Compound & Space group & System & Method & Remark & Result \\
\hline
CrAl2ScN & P4/mmm & on the lattice of CrFe2ScN & DFT (r2SCAN) & - & density of electronic states g(E) within roughly 0.4 eV on either side of the Fermi level 0.683 states/eV per atom; spin polarisation in the vicinity of the Fermi level -18.03 %; maximum local spin moment 2.251 μB \\
ZnPd & P2$_{1}$3, no. 198 & - & DFT (r2SCAN) & - & intrinsic resistivity at 300 K 15.2 μΩ·cm \\
In$_{2}$V$_{3}$TiC$_{2}$ & P3m1, no. 156 & - & DFT (r2SCAN) & - & elastic modulus c$_{11}$ 273 GPa; elastic modulus c$_{12}$ 40.4 GPa; elastic modulus c$_{13}$ 91.7 GPa; elastic modulus c$_{33}$ 278 GPa; elastic modulus c$_{44}$ 108 GPa; elastic modulus c$_{14}$ 0.7 GPa \\
V$_{2}$ZnMg$_{2}$O$_{8}$ & Cmce, no. 64 & - & hybrid DFT (HSE06) & - & largest eigenvalue of the κ$_{l}$ tensor at 300 K (HSE06 + BTE) 3.65 W/m-K \\
germanium disulphide (GeS$_{2}$) & P3$_{1}$21, no. 152 & +1.5% biaxial (0001) strain at constant perpendicular cell length & CHGNet 0.3.0 (machine-learned potential) & - & lowest zone-center optical phonon frequency (negative if imaginary) 46.03 1/cm \\
Ag$_{2}$AsSe$_{5}$ & P1, no. 1 & - & r2SCAN+rVV10 & - & electronic density of states at the Fermi level N(E$_{F}$) 0.45 per eV per atom \\
SnGe$_{3}$ & P-4m2, no. 115 & dilute Pd solute & DFT (r2SCAN) & it replaces Ge; with a chemical potential of 0.0 eV for the replaced atom & heat of solution ΔH$_{sol}$ from the pure element 0.30 eV \\
GaCu$_{2}$BS$_{4}$ & I-4, no. 82 & F-for-S substitution & r2SCAN with HSE06 band edges & further charges may be stable & ε(+1/−1) − E$_{v}$ 1.30 eV; E$_{c}$ − ε(+1/−1) 1.78 eV \\
digallium pentatelluride (Ga$_{2}$Te$_{5}$) & Cmc2$_{1}$, no. 36 & - & r2SCAN+rVV10 & - & magnetic moment per atom 0.00 μ_B/atom \\
AlGaSSe$_{2}$ & Cc, no. 9 & - & PBE0-1/3 & - & calculated largest eigenvalue gap in the neighborhood of the Fermi level 4.519 eV; calculated E$_{LUMO}$ − E$_{HOMO}$ 4.519 eV \\
tetragonal lanthanum orthovanadate & - & - & hybrid DFT (HSE06) & - & c$_{33}$ 299.3 GPa; c$_{44}$ 37.85 GPa; Poisson's ratio (Voigt–Reuss–Hill average) 0.353; aggregate compressional wave velocity V$_{P}$ 5.918 km/s; polycrystalline shear wave velocity 2.823 km/s; Debye temperature from elastic wave velocities 382.4 K \\
oP10-chromium tetraboride & - & (001) slab, 7.1 Å thin film & MACE-MPA-0 (machine-learned potential) & - & specific surface energy 2.77 J/m^2 \\
LiCaYBr6 & P-31c & Br vacancy & r2SCAN+rVV10 with HSE06 band edges & - & zero-phonon energy for hole capture at a centre of charge 0 4.05 eV; E$_{rel}$ (h⁺ capture at q = 0) 1.20 eV; average phonon energy for hole capture in charge state 0 20 meV; S (Huang–Rhys, lower bound) for h⁺ capture at q = 0 59.3; classical activation barrier to radiationless hole capture at a centre of charge 0 1.68 eV; vertical emission energy for radiative hole capture by the 0 state 2.84 eV \\
AlGa$_{3}$Sb$_{4}$ & P-43m, no. 215 & - & a fit to the RPA's screening (on r2SCAN's bands) & - & screening wavenumber 1.14 Å⁻¹ \\
Cu$_{6}$Pd$_{6}$Y & C2/m, no. 12 & In-for-Pd substitution (site 3 of 3), 1 out of 12 & r2SCAN+SOC & - & density of electronic states g(E) within roughly 0.4 eV on either side of the Fermi level 0.346 states/eV per atom \\
Lu$_{6}$Se$_{5}$ & C2/m, no. 12 & +1.6% (001) biaxial strain & DFT (r2SCAN) & - & largest Lu–ligand distance in the first coordination shell 2.936 Å; (001) out-of-plane strain -1.585 % \\
LaPdAuAl2 & P4/nmm & - & DFT (r2SCAN) & - & ε″ (interband, 0.5 eV) 91; ε″ (interband, 0.75 eV) 64; ε″ (interband, 1 eV) 38; ε″ (interband, 1.25 eV) 25; ε″ (interband, 1.5 eV) 16; ε″ (interband, 2 eV) 12 \\
ZnCu$_{2}$SiSeS$_{3}$ & Cm, no. 8 & - & DFT (r2SCAN) & - & NLO coefficient d$_{powder}$ 5.15 pm/V; max. d$_{SHG}$ (all polarizations parallel) 10.1 pm/V; Miller's delta 0.023 pm/V \\
Ag2Au5Zn & I4/mmm & - & DFT (r2SCAN) & - & distance between nearest gold atoms 2.86 Å; nearest-neighbour bond length d(Au–Zn) 2.86 Å; distance between nearest silver atoms 2.87 Å \\
LaAs2 & P21/c & (102) surface, ending in LaAs2 over LaAs2, from the bulk band edges & hybrid DFT (HSE06) & - & CBM depth below vacuum 3.22 eV \\
WV$_{2}$RbO$_{8}$ & C2/m, no. 12 & - & r2SCAN+U & - & EFG V$_{zz}$ (Rb) -1.70 ×10²¹ V/m²; η of the EFG at Rb 0.39; absolute value of the nuclear quadrupole coupling constant of rubidium 5.48 MHz; highest NQR transition frequency for Rb 2.81 MHz; EFG V$_{zz}$ (V) -1.71 ×10²¹ V/m²; η of the EFG at V 0.84 \\
chalcopyrite-type CuPN$_{2}$ & - & - & DFT (r2SCAN) & - & density 5.33 g/cm^3; crystal binding energy relative to isolated atoms 4.48 eV per atom \\
IrZrYO$_{6}$ & P-31c, no. 163 & - & DFT (r2SCAN) & - & antiferromagnetic transition temperature 80 K; total magnon bandwidth W$_{mag}$ 45 meV; maximum magnon velocity 11 km/s; magnon velocity (minimum) 4.0 km/s \\
CuC4N3 & Ima2 & - & r2SCAN+D3(BJ) & doubtful: it relaxed to a cell whose proportions differ from the given one's by over 8% & lowest zone-center optical phonon frequency (negative if imaginary) 64.06 1/cm \\